Calculated properties

anisotropic Eliashberg theory in r2SCAN predicts that BiTh3Te2 [P-3m1, trigonal] has a superconducting temperature by anisotropic Eliashberg theory in r2SCAN of 0.0 K.
anisotropic Eliashberg theory in r2SCAN predicts that SrCa3BiTe3 [Pm-3m, cubic] has a superconducting temperature by anisotropic Eliashberg theory in r2SCAN of 0.0 K.